linear response in r2SCAN predicts that Y2IrGa (P21/m) has an e-ph coupling parameter λ from the r²SCAN meta-GGA of 0.69.